Simulation summary

| compound | space group | theory | result |
|---|---|---|---|
| Cu2Hf4O | #227 | DFT-r2SCAN | mean atoms-in-molecules (AIM) charge on Hf 1.07 e; mean atoms-in-molecules (AIM) charge on Cu -1.38 e; mean atoms-in-molecules (AIM) charge on O -1.51 e |
| Al4Sc5Ti | #123 | DFT-r2SCAN | mean atoms-in-molecules (AIM) charge on Sc 1.25 e; mean atoms-in-molecules (AIM) charge on Ti -0.79 e; mean atoms-in-molecules (AIM) charge on Al -1.37 e |
| AgCuGeHgSe4 | #82 | r2SCAN+rVV10 | mean atoms-in-molecules (AIM) charge on Ag 0.31 e; mean atoms-in-molecules (AIM) charge on Cu 0.43 e; mean atoms-in-molecules (AIM) charge on Hg 0.44 e; mean atoms-in-molecules (AIM) charge on Ge 0.99 e; mean atoms-in-molecules (AIM) charge on Se -0.54 e |
| AuCaRh | #74 | DFT-r2SCAN | mean atoms-in-molecules (AIM) charge on Ca 1.38 e; mean atoms-in-molecules (AIM) charge on Rh -0.61 e; mean atoms-in-molecules (AIM) charge on Au -0.77 e |
| AlGaSn | #216 | DFT-r2SCAN | mean atoms-in-molecules (AIM) charge on Ga -0.20 e; mean atoms-in-molecules (AIM) charge on Al 0.91 e; mean atoms-in-molecules (AIM) charge on Sn -0.71 e |
| MgPd8Y3 | #160 | DFT-r2SCAN | mean atoms-in-molecules (AIM) charge on Y 1.70 e; mean atoms-in-molecules (AIM) charge on Mg 1.47 e; mean atoms-in-molecules (AIM) charge on Pd -0.82 e |
| CoMg30NbO32 | #123 | r2SCAN+U | mean atoms-in-molecules (AIM) charge on Mg 1.74 e; mean atoms-in-molecules (AIM) charge on Co 0.69 e; mean atoms-in-molecules (AIM) charge on Nb 1.92 e; mean atoms-in-molecules (AIM) charge on O -1.72 e |
| F6Li2Si | #150 | DFT-r2SCAN | mean atoms-in-molecules (AIM) charge on Li 0.93 e; mean atoms-in-molecules (AIM) charge on Si 3.42 e; mean atoms-in-molecules (AIM) charge on F -0.88 e |
| PdRhV | #107 | DFT-r2SCAN | mean atoms-in-molecules (AIM) charge on V 1.14 e; mean atoms-in-molecules (AIM) charge on Rh -0.60 e; mean atoms-in-molecules (AIM) charge on Pd -0.54 e |
| C2ErW | #62 | DFT-r2SCAN | mean atoms-in-molecules (AIM) charge on Er 1.76 e; mean atoms-in-molecules (AIM) charge on W 1.61 e; mean atoms-in-molecules (AIM) charge on C -1.68 e |
| Ba2CoIr3O12 | #12 | r2SCAN+U | mean atoms-in-molecules (AIM) charge on Ba 1.70 e; mean atoms-in-molecules (AIM) charge on Co 1.70 e; mean atoms-in-molecules (AIM) charge on Ir 2.18 e; mean atoms-in-molecules (AIM) charge on O -0.97 e |
| Cl2FGa | #52 | r2SCAN+rVV10 | mean atoms-in-molecules (AIM) charge on Ga 1.84 e; mean atoms-in-molecules (AIM) charge on Cl -0.54 e; mean atoms-in-molecules (AIM) charge on F -0.76 e |